{"formula": "ordered AlSnSe0.5S1.5", "sg": "Fmm2, no. 42", "xc": "r²SCAN", "D(E) averaged from about 0.4 eV below to about 0.4 eV above E_F [states/eV per atom]": 0.272, "maximum phonon frequency at Γ (simulation cell) [cm^-1]": 477.1, "ΔH_mix relative to AlSnS2 (I4/mcm) and AlSnSe2 (I4/mcm) [meV/atom]": -0.791}